| formula | symmetry | theory | result |
|---|---|---|---|
| Rb2LiVS4 | Fddd | r2SCANh | calculated E_gap 2.53 eV |
| Sn2Si5 | R3m | PBEsol | mean atomic volume 23.8 Å³ per atom |